DFT results

cubic ZnPdTiMg in No. 216
functional: r²SCAN
formation energy: -0.41 eV atom⁻¹

hexagonal Sc2O2S in No. 194, substitutional nickel impurity at the scandium site
functional: r2SCAN with HSE06 band edges
number of unpaired electrons (q = 0): 1
number of unpaired electrons (q = -1): 2
number of unpaired electrons (q = -2): 1

trigonal U2ThRb3O9 in No. 156
functional: r2SCAN+U shifted to the HSE06 gap
energy at which direct absorption first reaches 1 per micrometre: 4.56 eV
computed absorption threshold measured from the band-gap energy: 1.69 eV
energy at which direct absorption first reaches 10 per micrometre: 4.67 eV
linear absorption coefficient (direct transitions, 589 nm): 0.00 per μm
photovoltaic efficiency limit of a 0.5 μm film from direct optical transitions: 0.1 %

(001) monoclinic AlGaSi2C2N2 surface in No. 6
functional: r²SCAN
E_surf: 2.05 J/m²